Computed values

[rev-vdW-DF2] BaNi3Zn2 (space group P6/mmm, hexagonal): volume of the conventional unit cell = 97.91 Å³, number of atoms in the cell = 6, volume per atom = 16.32 Å³
[SevenNet-0 (machine-learned potential)] Zr2TiRuN4 (space group P2_1/m, monoclinic): volume of the unit cell = 181.8 Å³, number of atoms in the cell = 16
[BLYP] Co2HfGa (space group P4/mmm): cell volume V = 57.76 Å³, number of formula units Z = 1
[r2SCAN] Mg2Te3O8 (space group C2/c): unit cell volume (Z = 4) = 759.7 Å³
[GFN1-xTB (tight binding)] ordered Sn0.25Si0.125Ge0.625 (space group P3m1, trigonal): cell volume V = 207.1 Å³, number of atoms in the cell = 8, volume per atom = 25.88 Å³
[LDA] In2AsSb (space group P3m1): unit cell volume = 120.5 Å³, number of formula units Z = 1
[SevenNet-0 (machine-learned potential)] K2TaRuO6 (space group Fm-3m) (remark: not the ground state): unit cell volume (Z = 4) = 506.3 Å³
[PBE] Hf2TiVO8 (space group P2/m, monoclinic): unit-cell volume = 138.4 Å³, number of formula units Z = 1, volume per atom = 11.53 Å³
[SevenNet-0 (machine-learned potential)] Al2B3N3P2 (space group Cm, monoclinic): conventional cell volume (20 atoms) = 197.4 Å³
[MEAM (force field)] CoPd (space group C2/m): cell volume V = 103.5 Å³, number of formula units Z = 4
[r2SCAN+U] FeTi4Ge3O16 (space group Pmmm, orthorhombic): volume of the unit cell (Z = 1) = 240.0 Å³
[rev-vdW-DF2] ZrTaSn2Se8 (space group P2/m): unit cell volume = 307.3 Å³, number of formula units Z = 1, volume per atom = 25.61 Å³
[r2SCAN+rVV10] MoO3 (space group P6_3/m, hexagonal): cell volume V (Z = 6) = 359.3 Å³
[r2SCAN+D3(BJ)] Ti2S3Se (space group P-3m1): volume of the conventional unit cell = 237.3 Å³, number of formula units Z = 2
[r2SCAN] Ti10Cd2PbB16 (space group Immm, orthorhombic): conventional cell volume (Z = 2) = 623.5 Å³
[PBEsol] CSi3 (space group P3m1, trigonal): unit cell volume = 57.73 Å³, number of formula units Z = 1
[PET-OMat-S (machine-learned potential)] Ga2AlN3 (space group R3, rhombohedral): cell volume (hexagonal axes, 36 atoms) = 409.3 Å³
[r2SCAN] ScAg7As (space group P4/nmm, tetragonal): volume of the conventional unit cell = 321.5 Å³, number of formula units Z = 2
[r2SCAN] Tl2TiO3 (space group Cmcm, orthorhombic): volume of the conventional unit cell (Z = 4) = 481.2 Å³
[PET-MAD-S 1.6+D3(BJ) (machine-learned potential)] Sn4S7Se (space group P3m1): unit cell volume (12 atoms) = 279.0 Å³
[PBEsol] B6P3NSb2 (space group P3m1, trigonal): cell volume = 153.1 Å³, number of formula units Z = 1, volume per atom = 12.76 Å³
[PBE+D3(BJ)] Al4Se3S (space group P3m1, trigonal): cell volume = 189.6 Å³, number of formula units Z = 1
[PET-MAD-S 1.6 (machine-learned potential)] MgHgSe2 (space group P-4m2): unit-cell volume (4 atoms) = 112.0 Å³
[r2SCAN] AgMn2Se4 (space group P2/m): volume of the unit cell = 152.5 Å³, number of formula units Z = 1, volume per atom = 21.78 Å³
[MACE-MPA-0 (machine-learned potential)] VO2(B): conventional cell volume = 289.0 Å³, number of formula units Z = 8
[PBEsol] Sr2CeWS6 (space group P4/mmm): volume of the unit cell (10 atoms) = 243.9 Å³
[r2SCAN] RbK2Cu3Bi2 (space group R-3m): volume of the unit cell (hexagonal axes) = 720.7 Å³, number of atoms in the cell = 24
[r2SCAN] Ta4Os2NiPdSn4 (space group I-4, tetragonal): unit cell volume = 465.9 Å³, number of formula units Z = 2
[PBEsol] NaNO2 (space group Imm2): unit cell volume = 106.1 Å³, number of atoms in the cell = 8
[LAK] Pd2Si (space group Fm-3m): unit cell volume (12 atoms) = 193.9 Å³, volume per atom = 16.16 Å³
[rev-vdW-DF2] MgLi4P2 (space group Cmmm): unit cell volume (14 atoms) = 232.8 Å³, volume per atom = 16.63 Å³
[r2SCAN] In2Al3Sb5 (space group Imm2, orthorhombic): cell volume = 633.4 Å³, number of formula units Z = 2